MgIrGa3 (#11) was studied in DFT-r2SCAN, where its bare Drude plasma energy equals 4.33 eV, its lowest bare plasma energy over all polarisations equals 3.63 eV, its lowest bulk plasmon energy equals 15.82 eV, its LSPR quality factor −ε′/ε″ (λ = 633 nm) equals 0.13, its solar absorptance of an opaque sample equals 39 % and its daylight transmittance of a 10 nm film equals 20 %.